{"formula": "Sr6Si2NCl", "sg": "Fm-3m", "xc": "r²SCAN+rVV10 shifted to the HSE06 gap", "long-wavelength index of refraction": 3.84, "ε_inf": 14.7, "589 nm refractive index": 3.37, "direct absorption onset at α = 1 μm⁻¹ [eV]": 0.48, "theoretical excess of the optical onset over the energy gap [eV]": 0.01, "direct absorption onset at α = 10 μm⁻¹ [eV]": 1.00}
{"formula": "PrSc(BO3)2", "sg": "R-3", "xc": "r²SCAN shifted to the HSE06 gap", "long-wavelength index of refraction": 1.79, "ε_inf": 3.21, "589 nm refractive index": 1.81, "zero-frequency electronic birefringence Δn(0)": 0.060, "optical birefringence at 589 nm": 0.062, "constringence": 53}
{"formula": "InRuKH6", "sg": "P312", "xc": "r²SCAN shifted to the HSE06 gap", "long-wavelength index of refraction": 2.03, "ε_inf": 4.11, "589 nm refractive index": 2.10, "zero-frequency electronic birefringence Δn(0)": 0.257, "optical birefringence at 589 nm": 0.312, "constringence": 18}
{"formula": "C6H5FN2O4", "sg": "Pc", "xc": "r²SCAN+rVV10 shifted to the HSE06 gap", "long-wavelength index of refraction": 1.62, "ε_inf": 2.64, "589 nm refractive index": 1.66, "zero-frequency electronic birefringence Δn(0)": 0.325, "optical birefringence at 589 nm": 0.369, "constringence": 26}
{"formula": "Ca4SbI5", "sg": "C2/m", "xc": "r²SCAN+rVV10 shifted to the HSE06 gap", "long-wavelength index of refraction": 2.15, "ε_inf": 4.61, "589 nm refractive index": 2.33, "zero-frequency electronic birefringence Δn(0)": 0.032, "optical birefringence at 589 nm": 0.154, "direct absorption onset at α = 1 μm⁻¹ [eV]": 2.22}
{"formula": "LiCaBi", "sg": "Pnma", "xc": "r²SCAN shifted to the HSE06 gap+SOC", "long-wavelength index of refraction": 3.30, "ε_inf": 10.9, "589 nm refractive index": 4.01, "zero-frequency electronic birefringence Δn(0)": 0.024, "optical birefringence at 589 nm": 0.178, "direct absorption onset at α = 1 μm⁻¹ [eV]": 1.18}
{"formula": "SnCoBiO5", "sg": "C2/c", "xc": "r²SCAN+U shifted to the HSE06 gap", "long-wavelength index of refraction": 2.23, "ε_inf": 4.97, "589 nm refractive index": 2.34, "zero-frequency electronic birefringence Δn(0)": 0.157, "optical birefringence at 589 nm": 0.183, "direct absorption onset at α = 1 μm⁻¹ [eV]": 2.79}
{"formula": "VCr2O5", "sg": "I41/amd", "xc": "r²SCAN+U shifted to the HSE06 gap", "long-wavelength index of refraction": 2.29, "ε_inf": 5.24, "589 nm refractive index": 2.47, "zero-frequency electronic birefringence Δn(0)": 0.238, "optical birefringence at 589 nm": 0.354, "direct absorption onset at α = 1 μm⁻¹ [eV]": 2.81}